Computed values

Crystal	Space group	Functional	Result
AlGa$_{3}$In$_{2}$N$_{6}$	P3m1	PBEsol	cell volume V (12 atoms) 150.5 Å³
lithium metasilicate	Cmc2$_{1}$	r2SCAN	cell volume V (Z = 4) 232.8 Å³; volume per atom 9.701 Å³
Au2Cu	I4/mmm	EAM (force field)	volume of the unit cell (Z = 2) 91.79 Å³; volume per atom 15.30 Å³
Ca$_{2}$SBr$_{2}$	Pnma	r2SCAN+rVV10	volume of the conventional unit cell (20 atoms) 513.0 Å³
In$_{3}$Cd$_{2}$ZnMn	C2/m	r2SCAN	cell volume (Z = 2) 311.7 Å³
Cu$_{3}$Mg$_{2}$Sb	R$\bar{3}$m	r2SCAN+D3(BJ)-ATM	cell volume V (hexagonal axes) 288.9 Å³; number of formula units Z 3
Bi$_{2}$ZnRa	I4/mmm	r2SCAN+rVV10	cell volume V (Z = 4) 534.9 Å³
CsNbB2O6	Pmn21	r2SCAN	unit-cell volume 295.8 Å³; number of atoms in the cell 20
KCdCl2Br	P4/mmm	HSE06	cell volume V 150.4 Å³; number of formula units Z 1
post-perovskite gallium oxide	-	SevenNet-0 (machine-learned potential)	conventional cell volume (Z = 4) 192.5 Å³
Co$_{3}$MnZrSc	R3m	r2SCAN	cell volume (hexagonal axes) 256.5 Å³; number of atoms in the cell 18; volume per atom 14.25 Å³
GaInAs$_{2}$	P3m1	r2SCAN	cell volume V 102.4 Å³; number of formula units Z 1; volume per atom 25.60 Å³
TcMnF$_{6}$	P4$_{2}$nm	r2SCAN	volume of the unit cell 225.0 Å³; number of formula units Z 2
IrBaK$_{2}$O$_{4}$	I$\bar{4}$m2	MACE-MPA-0 (machine-learned potential)	conventional cell volume (Z = 2) 291.2 Å³
C40 NbSi2	P6222	PET-OMat-S (machine-learned potential)	cell volume 133.2 Å³; number of atoms in the cell 9
Zr$_{2}$HfSe$_{6}$	Immm	PBE	unit cell volume (18 atoms) 425.3 Å³
TiAl$_{2}$MgO$_{6}$	R$\bar{3}$	PET-OMat-S (machine-learned potential)	unit cell volume (hexagonal axes, 30 atoms) 317.5 Å³; volume per atom 10.58 Å³
Be$_{2}$BaSe$_{3}$	Cmcm	r2SCAN	unit-cell volume (Z = 4) 553.7 Å³; volume per atom 23.07 Å³
Sn$_{4}$S$_{5}$Se$_{3}$	Cm	SevenNet-l3i5 (machine-learned potential)	cell volume (24 atoms) 623.1 Å³; volume per atom 25.96 Å³
hafnium germanate	P$\bar{4}$m2	MACE-MPA-0 (machine-learned potential)	cell volume (6 atoms) 64.71 Å³; volume per atom 10.79 Å³
naquite (iron monosilicide)	-	PBE	cell volume V 88.95 Å³; number of atoms in the cell 8
AlCo$_{4}$	I4/m	r2SCAN	unit cell volume 113.5 Å³; number of formula units Z 2
Ba4BiAs	Cmcm	rev-vdW-DF2	cell volume (24 atoms) 1027 Å³
Mg2AgB3	R-3m	r2SCAN	unit cell volume (hexagonal axes, 36 atoms) 421.6 Å³